formula	space group	theory	states at the Fermi level per eV per atom of its element (Sr 4d)	states at the Fermi level per eV per atom of its element (Rh 4d)	states at the Fermi level per eV per atom of its element (Bi 6s)	states at the Fermi level per eV per atom of its element (Bi 6p)
tetragonal Sr5Rh2Bi	I4/mcm, no. 140	DFT-r2SCAN	0.37	0.28	0.039	0.23